Task: estimate the r2SCAN+rVV10 result for C₁₂H₉NO₃S₂ (space group P1̄).
Answer: electron density-of-states effective mass 4.8 m0, effective density of states at the conduction band edge at 300 K 2.6e+20 cm⁻³, energy distance from the lowest conduction band to the next 0.33 eV, hole effective mass m_h* 24 m0, density of states effective mass of holes 13 m0 and effective density of states in the valence band at 300 K 1.2e+21 cm⁻³

Q: What does LDA give for Br₂ClSi (space group C2/m) (at 1 GPa) (remark: without LO-TO splitting)?
A: The highest phonon wavenumber at q = 0 (without LO–TO splitting) is 595 1/cm.

Task: estimate the r²SCAN result for N₈ScZr₆ (space group Fm3̄m).
Answer: real part of the relative permittivity at 633 nm 1.2 and ε_2 at 633 nm 3.1

Task: estimate the HSE06 result for Mg substituting for Ag (5-fold site) in La2Ag3InAl4 (space group P-4m2) (1 in 12).
Answer: ΔE_sub 0.7 eV

Task: estimate the r²SCAN result for AlAu₂Zn₂ (space group Cmc2₁).
Answer: ρλ along the worst axis 28.2 ×10⁻¹⁶ Ω m²

Q: What does PBEsol give for PdPt₂Rh (space group P4/mmm)?
A: The elastic stiffness c13 is 224.1 GPa, the elastic stiffness c33 is 342.1 GPa, the elastic stiffness c44 is 109.6 GPa, the isotropic Poisson ratio (VRH) is 0.351, the polycrystalline longitudinal sound velocity is 4.732 km s⁻¹ and the polycrystalline shear wave velocity is 2.266 km s⁻¹.

Task: estimate the r²SCAN result for AlHf₂Nb (space group P4/mmm) (on the lattice of Hf2ZrAl).
Answer: near-Fermi-level density of states (DOS, window half-width ≈ 0.2 eV) 0.830 states/eV per atom, Fermi-surface average of v_F 3.491 10⁵ m/s, Drude plasma energy ħω_p averaged over directions 3.943 eV, ħω_p,ab 3.684 eV, Drude ħω_p (c-axis component) 4.415 eV and ρ_0λ averaged over transport directions 13.08 10⁻¹⁶ Ω m²

Q: What does r2SCAN+rVV10 give for Cl₃La₆OsPt₂ (space group C2/m)?
A: The λ at the reflectance dip is 570 nm and the reflectance at the local minimum of the reflection spectrum is 21 %.

Task: estimate the OFR2 result for ScGeO (space group P4/nmm).
Answer: near-Fermi-level density of states (DOS, window half-width ≈ 0.4 eV) 0.193 states/eV per atom

Q: What does TPSS give for As₄Pb₃ (space group P4̄3m)?
A: The near-Fermi-level density of states (DOS, window half-width ≈ 0.2 eV) is 0.128 states/eV per atom.

Task: estimate the r2SCAN with HSE06 band edges result for ZrW2 on GaN(000-1) (remark: this method failed its lab check).
Answer: n-SBH 1.15 eV and p-SBH 2.00 eV

Q: What does r²SCAN give for LaRhSbO6 (space group P312)?
A: The rate of change of the band gap with pressure is -4.9 meV/GPa, the theoretical band gap volume deformation potential is 0.69 eV, the theoretical logarithmic volume derivative of the minimum direct bandgap is 0.79 eV, the volume dependence of the magnetic moment, ∂ln m/∂ln V is 0.14 and the B is 140 GPa.

Task: estimate the HSE06 result for In₇NP₆ (space group I4̄m2).
Answer: ΔE_f -0.2 eV per atom

Q: What does PBEsol give for TaAg2In (space group P2/m)?
A: The density is 11.77 g/cc, the average nearest-neighbor distance is 2.752 angstrom, the unit-cell parameter a is 2.847 angstrom, the unit-cell edge length b is 4.684 angstrom, the unit-cell parameter c is 5.439 angstrom and the lattice angle β of the conventional cell is 95.58 °.

Task: estimate the r²SCAN result for AlN(0001̄) covered by SnP₃.
Answer: interfacial energy 1.64 J/m2

Q: What does HSE06 give for HgP2 (space group P21/c)?
A: The theoretical electronic band gap is 0.7 eV.

Q: What does r²SCAN give for La₃P₅Sc (space group P6₃/mcm)?
A: The Sc quadrupolar coupling magnitude is 0.771 MHz and the highest NQR transition frequency for Sc is 0.165 MHz.

Q: What does HSE06 give for CsNaUCl6 (space group P-31c)?
A: The theoretical electronic band gap is 3.3 eV.

Task: estimate the r2SCAN+rVV10 result for a randomly mixed alloy of CdGe₀.₈₇₅Si₀.₁₂₅As₂ (space group I4̄2d).
Answer: mixing energy 0.4 meV atom⁻¹, interaction parameter of mixing Ω_mix 0.015 eV per shared site, density 5.52 g/cc and unit-cell volume increase over the Vegard value 0.0 %

Q: What does r2SCAN + SOC give for As₂Ca₂Cd (space group Cmc2₁)?
A: The intrinsic a-axis thermopower at 900 K is -328 uV/K and the Seebeck coefficient along c at zero doping and T = 900 K is -212 uV/K.

Q: What does AMSET without the carriers' screening of phonons (r2SCAN's bands fitted to HSE06's, with spin-orbit coupling) give for tetragonal PbTiO3 (space group P4mm)?
A: The Fröhlich scattering fraction for holes in the impurity-free crystal at 900 K is 90 %, the best-to-worst-axis S²σ ratio at 900 K from AMSET, at the hole concentration that maximises the best-axis S²σ is 2.4, the (S²σ)_max for hole doping along the highest-PF axis (AMSET, T = 900 K) is 7.5 μW/(cm K²), the AMSET-predicted p-type electrical conductivity at a carrier density of 10¹⁹ cm⁻³ and T = 900 K is 10 S/cm and the hole mobility at p = 10¹⁹ cm⁻³ and 900 K (AMSET) is 6 cm²/(V s).

Q: What does r²SCAN give for Ca4NiZn (space group C2/c)?
A: The orbital-resolved DOS at E_F for Ca 3d (eV⁻¹ per Ca atom) is 0.48, the orbital-resolved DOS at E_F for Ni 3d (eV⁻¹ per Ni atom) is 0.21 and the orbital-resolved DOS at E_F for Zn 3d (eV⁻¹ per Zn atom) is 0.004.

Q: What does LDA give for Ni3AgN (space group Pm-3m) (-3% biaxial strain in the (001) plane)?
A: The near-Fermi-level density of states (DOS, window half-width ≈ 0.2 eV) is 0.974 states/eV per atom, the highest spin magnetic moment among all atomic sites is 0.000 μB, the energy difference ΔE with respect to the unstrained lattice is 27.35 meV atom⁻¹ and the mean biaxial stress (tension positive) is -14.85 GPa.

Task: estimate the HSE06 + SOC result for conduction electrons in AgCd₂InS₄ (space group I4̄2m).
Answer: Seebeck coefficient at 900 K and a carrier concentration of 1e+18 cm⁻³ -415 uV/K, Seebeck coefficient at 900 K and a carrier concentration of 1e+19 cm⁻³ -225 uV/K and Seebeck coefficient at 900 K and a carrier concentration of 1e+20 cm⁻³ -82 uV/K

Task: estimate the r²SCAN result for Cu₂GaLa₂ (space group Cmmm).
Answer: closest Cu–Cu contact distance 2.54 angstrom, Cu–Ga nearest-neighbor distance 2.83 angstrom and La–Cu nearest-neighbor distance 3.08 angstrom

Task: estimate the HSE06 result for IrLiSiZr (space group F4̄3m) (on the lattice of LiTiIrSi).
Answer: theoretical direct gap E_g,dir 2.917 eV

Task: estimate the r2SCAN+U+rVV10 result for CsLiMnCl4 (space group P21/m).
Answer: formation energy relative to the convex hull 94 meV atom⁻¹ and density 2.92 g/cc

Q: What does r²SCAN give for Ga₂ScZn₄ (space group Cmmm)?
A: The ΔE_f is -0.2 eV per atom.

Q: What does HSE06 give for BaZnO2 (space group Pbca)?
A: The theoretical electronic band gap is 4.2 eV.

Q: What does r²SCAN give for GaNi₈P₂ (space group P1̄)?
A: The mean Bader effective charge Q_B of Ni is 0.03 e, the mean Bader effective charge Q_B of Ga is 0.40 e and the mean Bader effective charge Q_B of P is -0.32 e.

Q: What does r²SCAN give for BPt₈Y₂ (space group Amm2)?
A: The atomic volume is 17 A^3/atom.

Q: What does r2SCAN with HSE06 band edges give for the point defect P_S in S₃Sr (space group P4̄2₁m) (site 2c at 0 0.5 0.19, in the growth that favours it most) (remark: further charges may be stable)?
A: The defect formation energy of the 0 charge state for E_F at the valence band edge is 2.05 eV and the defect formation energy of the -1 charge state for E_F at the valence band edge is 3.14 eV.